First-principles data

compound	symmetry	system	method	remark	result
SrAsH	No. 11	+1.6% biaxial strain in the (010) plane	HSE06 hybrid DFT	-	V/N 22.9 Å³/atom
Im-3m Li(110) on I4/m Nb5Te4(110), fit 4	-	-	r2SCAN+rVV10	-	separation work 1.11 J m-2; shortest film–substrate distance 2.74 Å; ΔΦ (Li relative to Nb<sub>5</sub>Te<sub>4</sub>) -0.710 eV
Fe<sub>5</sub>Pt<sub>4</sub>Ni<sub>4</sub>	No. 87	-	r2SCAN meta-GGA	-	average DOS within approximately ±0.4 eV of the Fermi level 0.771 states/eV per atom; spin polarisation near the Fermi level -63.98 %; largest atomic spin magnetic moment 3.118 μB
α-EuB<sub>2</sub>O<sub>4</sub>	-	at 300 K	r2SCAN meta-GGA	-	median v<sub>g</sub> (heat carriers, highest-κ direction) 4.6 km/s; median lifetime of heat-carrying phonons along the direction of highest thermal conductivity 1.1 ps
Ce<sub>2</sub>NCl<sub>2</sub>F	No. 72	-	r2SCAN+U	-	average partial charge on cerium by Bader partitioning 2.02 e; average partial charge on nitrogen by Bader partitioning -1.63 e; average partial charge on chlorine by Bader partitioning -0.79 e; average partial charge on fluorine by Bader partitioning -0.83 e
rhombohedral LaAlO<sub>3</sub> (11-20) on a tetragonal CdZnTe<sub>2</sub> (100) [zincblende (110)] substrate, coincidence cell 2	-	-	r2SCAN+rVV10	-	separation work 0.718 J m-2; shortest film–substrate distance 1.95 Å; interface dipole (ID) -0.908 eV
SiBAlCaON glass (27.7 at.% Si, 7.9 at.% B, 3.3 at.% Al, 2.5 at.% Ca, 26.4 at.% O and 32.2 at.% N)	-	-	r2SCAN+rVV10	a learned potential made the glass	dielectric constant (electronic part) 3.21; static dielectric constant (electronic + ionic) 7.24
CuGaMo<sub>2</sub>O<sub>8</sub>	No. 15	-	r2SCAN meta-GGA	-	3d-projected electron count per Cu site in the occupied bands 9.5; mean energy of the filled copper 3d states measured from the valence band edge -1.13 eV; 4s-projected electron count per Ga site in the occupied bands 0.5; mean energy of the filled gallium 4s states measured from the valence band edge -8.23 eV; 4p-projected electron count per Ga site in the occupied bands 0.7; mean energy of the filled gallium 4p states measured from the valence band edge -6.44 eV
GaSi<sub>4</sub>As	No. 19	-	r2SCANh	-	heat of formation -0.07 eV/atom
VNi9Al2	P4/mmm	-	r2SCAN meta-GGA	the magnetic order is undecided	maximum local magnetic moment 0.23 μB; magnetization 0.07 T; Fermi-level spin polarization magnitude 75 %; magnetic energy difference ΔE = E<sub>other</sub> − E<sub>FM</sub> (lowest-energy other order) 1 meV per magnetic atom
AlSiP	No. 156	-	HSE06 hybrid DFT	-	V/N 20.5 Å³/atom
zincblende ZnS	No. 216	Cl-Al pair (Cl<sub>S</sub>–Al<sub>Zn</sub>)	HSE06 hybrid DFT	Al_Zn–Cl_S(+2) is lower with its parts further apart; shallow levels aren't counted	highest charge state in which the defect is stable 2 e
MgScGa6	P4/mmm	-	GGA-PBEsol	-	lowest ω<sub>opt</sub>(Γ) (< 0 if imaginary) 68.55 1/cm; basal-plane resistivity due to electron-phonon scattering at 300 K 15.04 micro-ohm cm; phonon-limited electrical resistivity ρ<sub>c</sub> at 300 K 16.00 micro-ohm cm; EPC constant λ 0.686; electronic MFP λ<sub>e</sub> (T = 300 K) 6.150 nm
amorphous Si29Ga8Te63	-	-	r2SCAN+rVV10	a learned potential made the glass	ρ 4.47 g/cm^3
BaSrMg2Si2	P4mm	at 300 K	r2SCAN meta-GGA	-	third- to second-order force ratio F<sub>3</sub>/F<sub>2</sub> in percent at classical thermal displacements 18; 100 × τ<sub>4ph</sub>⁻¹/τ<sub>total</sub>⁻¹ for heat-carrying modes 4; tunnelling contribution as a percentage of thermal conductivity 3
ZnIn<sub>2</sub>Te<sub>4</sub>	No. 82	-	r2SCAN meta-GGA	-	low-frequency dielectric constant 11.6
HoCuPb	No. 186	-	r2SCAN with spin–orbit coupling	The undoped crystal's own electrons and holes change the coefficient by 10 μV/K or more up to 10²⁰ per cm³ at 300 K, up to 10²⁰ at 600 K and up to 10²¹ at 900 K, and the second set's often at heavier doping and lower temperature too. Those values, of which some even have their sign reversed, hang on the overlap, and on giving electrons and holes the same relaxation time. r2SCAN can close a real gap. In the DFT code and without spin-orbit coupling, HSE06 gives these bands no gap	Seebeck coefficient at zero doping and T = 300 K -15 μV K⁻¹; Seebeck coefficient at zero doping and T = 600 K -27 μV K⁻¹; Seebeck coefficient at zero doping and T = 900 K -34 μV K⁻¹
C19H18O2	Cc	-	r2SCAN+rVV10	-	hole eff. mass (10° from c) 4.9 m_e; effective hole mass parallel to b 21 m_e; effective hole mass along a direction tilted 10° from the normal to the b–c plane 27 m_e
La6Pt2In	C2/m	-	r2SCAN meta-GGA	-	V/N 29.9 Å³/atom
Y5Zn3	P4/mmm	-	r2SCAN meta-GGA	-	V/N 25.4 Å³/atom
ErP	No. 225	conduction electrons	HSE06 hybrid DFT	-	maximum power factor divided by relaxation time at 300 K 2.9 ×10¹⁰ W/(m K² s); maximum power factor divided by relaxation time at 600 K 10 ×10¹⁰ W/(m K² s); maximum power factor divided by relaxation time at 900 K 21 ×10¹⁰ W/(m K² s)
LaNiRuSn<sub>2</sub>	No. 129	-	PET-OMat-S (machine-learned potential)	-	heat of formation -0.49 eV/atom
In<sub>2</sub>Al<sub>4</sub>As<sub>5</sub>P	No. 156	-	r2SCAN+D3(BJ)	doubtful: it includes the strain energy of another functional's geometry	heat of formation -0.51 eV/atom
Au(111) on Nb-ended NbB2(0001) (aluminium diboride structure)	-	-	r2SCAN+rVV10	-	ideal work of separation (W<sub>sep</sub>) 4.00 J m-2; W<sub>adh</sub> (upper limit 2 × metal surface energy) 2.45 J m-2; contact angle θ 0 deg; metal–substrate distance 2.21 Å
CaRu2GeP	I4mm	(101) surface, ending in Ca over Ru and, on the other side, ending in Ru over P	r2SCAN meta-GGA	-	γ<sub>avg</sub> 1.87 J m-2; isotropic part of the mean tensile surface stress 0.9 N/m
ordered GeTe<sub>0.75</sub>Se<sub>0.25</sub>	No. 221	-	r2SCAN+rVV10	doubtful: the cell and its end members may not have kept one structure	E<sub>mix</sub> (ref. GeTe and GeSe, both Fm-3m) 25.04 meV/atom
NbS<sub>3</sub>	No. 11	-	r2SCAN+rVV10	-	stiffness coefficient c<sub>44</sub> 23.2 GPa; stiffness coefficient c<sub>55</sub> 9.7 GPa; stiffness coefficient c<sub>66</sub> 48.9 GPa; stiffness coefficient c<sub>15</sub> -0.3 GPa; stiffness coefficient c<sub>25</sub> -0.1 GPa; stiffness coefficient c<sub>35</sub> 0.4 GPa
CuCdGe<sub>2</sub>As<sub>4</sub>	No. 82	+1.2% biaxial strain in the (001) plane	MS1	-	calculated electronic band gap 0.00 eV
Sc<sub>4</sub>C<sub>3</sub>	No. 220	-	phonons at Γ and the response to a field (r2SCAN)	-	static relative permittivity supplied to AMSET 51.9; effective polar phonon energy 56 meV
Sr<sub>3</sub>In<sub>2</sub>P<sub>4</sub>	No. 58	-	r2SCAN+rVV10	-	root-mean-square displacement of Sr along one axis at 298 K 0.104 Å; root-mean-square displacement of In along one axis at 298 K 0.093 Å; root-mean-square displacement of P along one axis at 298 K 0.094 Å
SrBiCoRuO<sub>6</sub>	No. 7	-	r2SCAN+U	-	V/N 12.4 Å³/atom
BaTe2	Pnma	holes	HSE06 with spin–orbit coupling	-	S at carrier concentration 1e+18 cm⁻³ and T = 300 K 556 μV K⁻¹; S at carrier concentration 1e+19 cm⁻³ and T = 300 K 359 μV K⁻¹; S at carrier concentration 1e+20 cm⁻³ and T = 300 K 176 μV K⁻¹; S at carrier concentration 1e+21 cm⁻³ and T = 300 K 40 μV K⁻¹